Computed values

TiRhSn in Cm, #8 / r²SCAN / vibrational free energy at 50 K 32 meV per atom / vibrational free energy at 100 K 29 meV per atom / vibrational free energy at 200 K 12 meV per atom / vibrational free energy at 298 K -16 meV per atom / vibrational free energy at 600 K -145 meV per atom / vibrational free energy at 1000 K -375 meV per atom